Calculated properties

Calculations on FePt12Cu3 (P4/mmm) with r2SCAN + spin-orbit coupling yield a net spin magnetization of 0.25 T.
With r2SCAN + spin-orbit coupling, we obtain for ZrNi5 (Cmmm) a net spin magnetization of 0.18 T.
Calculations on VNi2Pt5 (Pbam) with r2SCAN + spin-orbit coupling yield a net spin magnetization of 0.09 T.
With r2SCAN + spin-orbit coupling, we obtain for V4Rh4Pd5 (I4/m) a net spin magnetization of 0.22 T.
Calculations on Zr2CoZn16 (R3m) with r2SCAN + spin-orbit coupling yield a net spin magnetization of 0.07 T.
Calculations on HfCoRu2C (P4/mmm) with r2SCAN + spin-orbit coupling yield a net spin magnetization of 0.21 T.
Calculations on TaFe3 (R3m) with r2SCAN + spin-orbit coupling yield a net spin magnetization of 1.46 T.
With r2SCAN + spin-orbit coupling, we obtain for Co5Pd (C2/m) a net spin magnetization of 1.64 T.